Calculated properties

[PET-OMat-S (machine-learned potential)] LiScSSe [P3m1]: volume of the conventional unit cell (Z = 1) = 85.05 Å³, volume per atom = 21.26 Å³
[r²SCAN+rVV10] F4 H2 O1 P2 [P-1, triclinic]: volume of the conventional unit cell = 237.1 Å³, number of formula units Z = 2